Simulation summary

1. ScNbP [#62], (010) slab, 3.5 Å film: PBEsol+DMFT Sommerfeld coefficient γ 6.999 mJ/(mol K²)
2. Sr2MnHfSe5 [Cmc21]: r2SCAN+rVV10 50 K vibrational entropy 52.2 J/(mol K), 100 K vibrational entropy 143.1 J/(mol K), 200 K vibrational entropy 274.5 J/(mol K), 298 K vibrational entropy 358.2 J/(mol K), 600 K vibrational entropy 512.1 J/(mol K), 1000 K vibrational entropy 626.4 J/(mol K)
3. V3W5 [#229]: DFT-PBEsol minimum optical phonon frequency ω_min at the Γ point (imaginary modes negative) 148.1 cm^-1, coefficient of linear expansion at 300 K averaged over the three principal axes 5.256 ×10⁻⁶ K⁻¹, thermodynamic Grüneisen parameter γth at 300 K 1.667, heat capacity Cp at 300 K 188.40 J/(mol K), entropy (298.15 K) 233.12 J/(mol K)
4. CaAg [#63]: DFT-r2SCAN 50 K vibrational entropy 14.0 J/(mol K), 100 K vibrational entropy 36.6 J/(mol K), 200 K vibrational entropy 67.2 J/(mol K), 298 K vibrational entropy 86.4 J/(mol K), 600 K vibrational entropy 120.8 J/(mol K), 1000 K vibrational entropy 146.2 J/(mol K)
5. LaAg2 [#74]: DFT-r2SCAN 50 K vibrational entropy 29.4 J/(mol K), 100 K vibrational entropy 68.1 J/(mol K), 200 K vibrational entropy 116.1 J/(mol K), 298 K vibrational entropy 145.2 J/(mol K), 600 K vibrational entropy 196.8 J/(mol K), 1000 K vibrational entropy 234.9 J/(mol K)
6. Ba3Ge2Sb2 [#71]: r2SCAN+rVV10 energy above hull (E_hull) 137 meV atom⁻¹, E_coh per atom 3.76 eV/atom, electronic density of states at the Fermi level N(EF) 0.44 per eV per atom, bare linear specific-heat coefficient γb 7.28 mJ/(mol K²), density 5.43 g/cc, heat of formation with spin-orbit effects included -0.850 eV/atom
7. Ni5Sn [#65]: PBEsol+DMFT Sommerfeld coefficient γ 30.858 mJ/(mol K²)
8. Hf6MnSb2 [#189]: DFT-r2SCAN energy above hull (E_hull) 0.0 meV atom⁻¹, E_coh per atom 5.60 eV/atom, electronic density of states at the Fermi level N(EF) 0.41 per eV per atom, bare linear specific-heat coefficient γb 8.73 mJ/(mol K²), density 12.1 g/cc, heat of formation with spin-orbit effects included -0.436 eV/atom